Computed values

crystal  space group  method  result
CdHg₃ZnTe₅  R3m, #160  r2SCAN meta-GGA  conventional cell volume (hexagonal axes) 1021 Å³; number of atoms in the cell 30
Li₃LaAs₂  P3̄m1, #164  r2SCAN+D3(BJ)  unit cell volume (Z = 1) 112.7 Å³
B8 barium oxide  -  PET-OMAD-S (machine-learned potential)  volume of the conventional unit cell 80.59 Å³; number of formula units Z 2; volume per atom 20.15 Å³
Tl2SiO3  Cmc21  r2SCAN meta-GGA  unit cell volume (24 atoms) 432.2 Å³
Ca₂Cu₂Zn  C2/c, #15  r2SCAN meta-GGA  unit cell volume (Z = 4) 412.4 Å³
Mg₆Rh₂Pd  P3̄m1, #164  r2SCAN meta-GGA  cell volume V 150.5 Å³; number of atoms in the cell 9
BiSbSeTe₂  C2/m, #12  PBE+D3(BJ)  unit cell volume 611.7 Å³; number of atoms in the cell 20
Ba₂CoNbO₆  Fm3̄m, #225  DFT (PBEsol)  cell volume V (40 atoms) 490.1 Å³; volume per atom 12.25 Å³
AuInHfO₅  C2/m, #12  r2SCAN meta-GGA  unit cell volume 504.0 Å³; number of formula units Z 4
Si₄Ge₃Sn  Pmm2, #25  SevenNet-0 (machine-learned potential)  cell volume V (8 atoms) 184.9 Å³
SrCaPd6Ga  Cm  r2SCAN+rVV10  volume of the unit cell 329.5 Å³; number of formula units Z 2
Pb₂SO  Pmma, #51  DFT (PBEsol)  cell volume 168.7 Å³; number of atoms in the cell 8
Au2In3Sb2  Fmm2  DFT (PBEsol)  volume of the conventional unit cell 639.5 Å³; number of atoms in the cell 28
Zr₃Si  I4̄, #82  r2SCAN meta-GGA  cell volume (Z = 8) 662.7 Å³
α-SnSe  Pnma  DFT (PBE)  unit-cell volume (8 atoms) 226.5 Å³
Tl₄AcNp₃O₁₂  Im3̄m, #229  r2SCAN meta-GGA  volume of the conventional unit cell 677.6 Å³; number of atoms in the cell 40
La2S5  Immm  r2SCAN+rVV10  volume of the conventional unit cell (14 atoms) 387.4 Å³
YRu₂B₂  I4/mmm, #139  r2SCAN meta-GGA  conventional cell volume (Z = 2) 147.5 Å³
SmYS2Cl2  Pmm2  r2SCAN+rVV10  cell volume V 162.5 Å³; number of formula units Z 1; volume per atom 27.08 Å³
Zr₆MoCu  Pmmm, #47  r2SCAN+SOC  cell volume V (Z = 1) 164.6 Å³
TaW  Pnma, #62  DFT (PBE)  volume of the unit cell 272.5 Å³; number of formula units Z 8
Pd₄Ga  Fdd2, #43  r2SCAN meta-GGA  conventional cell volume 596.8 Å³; number of formula units Z 8
Ta₃W₂Mo  P3m1, #156  EAM (force field)  volume of the unit cell (6 atoms) 100.7 Å³; volume per atom 16.78 Å³
B2 TmAu  -  SevenNet-0 (machine-learned potential)  volume of the conventional unit cell (Z = 1) 44.99 Å³